When tetragonal AgYAs₂ (I4/mmm) is calculated with DFT (r2SCAN), the colour CIELAB (L*) is 73, the colour CIELAB (a*) is 3, the colour CIELAB (b*) is 2 and the colour CIELAB (C*) is 3.
When monoclinic RhHo₂Ge₂ (C2/m) is calculated with DFT (r2SCAN), the colour CIELAB (L*) is 72, the colour CIELAB (a*) is 3, the colour CIELAB (b*) is 1 and the colour CIELAB (C*) is 3.
When tetragonal Zn₈Cu₄Sr (I4/mmm) is calculated with DFT (r2SCAN), the colour CIELAB (L*) is 86, the colour CIELAB (a*) is 0.00, the colour CIELAB (b*) is 5 and the colour CIELAB (C*) is 5.
When Au2PdGa (P4/mmm) is calculated with DFT (r2SCAN), the colour CIELAB (L*) is 78, the colour CIELAB (a*) is 2, the colour CIELAB (b*) is 8 and the colour CIELAB (C*) is 9.